Crystal	Symmetry	Method	Remark	Result
Al₂MgO₆Ti	P2₁, No. 4	r2SCAN	-	unit-cell volume (40 atoms) 395.6 Å³; volume per atom 9.890 Å³
AmOCl (americium oxychloride)	P4/nmm, No. 129	PBEsol	-	unit-cell volume (6 atoms) 104.0 Å³; volume per atom 17.34 Å³
ε-niobium nitride	P6₃/mmc, No. 194	PET-OMat-S (machine-learned potential)	-	unit-cell volume 88.88 Å³; number of formula units Z 4; volume per atom 11.11 Å³
AlAu₂BaGa	I4̄m2, No. 119	PET-OMAD-S (machine-learned potential)	-	unit-cell volume (Z = 2) 223.5 Å³; volume per atom 22.35 Å³
AlO₅Ti₂	Cmcm, No. 63	SevenNet-0 (machine-learned potential)	-	unit-cell volume 356.7 Å³; number of atoms in the cell 32; volume per atom 11.15 Å³
Fr2NaYbI6	Fm-3m	r2SCAN+rVV10	-	unit-cell volume 1766 Å³; number of atoms in the cell 40
GaAl3O6	P21	r2SCAN	-	unit-cell volume 171.4 Å³; number of atoms in the cell 20
Ca₂MgRh₂	P4/mbm, No. 127	SevenNet-0 (machine-learned potential)	-	unit-cell volume (10 atoms) 219.7 Å³; volume per atom 21.97 Å³
CGe₈Si₃	P3m1, No. 156	MACE-MPA-0 (machine-learned potential)	-	unit-cell volume (Z = 1) 248.7 Å³
Au₃NaTe₄Zr	P4̄2m, No. 111	SevenNet-l3i5 (machine-learned potential)	-	unit-cell volume (9 atoms) 284.7 Å³; volume per atom 31.63 Å³
Cu₃MnNi₅Zn	Cm, No. 8	r2SCAN	-	unit-cell volume 224.8 Å³; number of atoms in the cell 20
CuLi₃	Pm3̄m, No. 221	PBEsol	-	unit-cell volume (Z = 1) 59.01 Å³; volume per atom 14.75 Å³
Pb₇Pt₃	Im3̄m, No. 229	PBEsol	-	unit-cell volume 986.5 Å³; number of formula units Z 4
Ba₅In₈La₂Sr	I4/mmm, No. 139	HSEsol	-	unit-cell volume 1108 Å³; number of formula units Z 2
CoGeO₆Te	P4₂nm, No. 102	r2SCAN+U	-	unit-cell volume 187.0 Å³; number of atoms in the cell 18
BaFeO₆ScSr	F4̄3m, No. 216	SevenNet-0 (machine-learned potential)	not the ground state	unit-cell volume (Z = 4) 511.1 Å³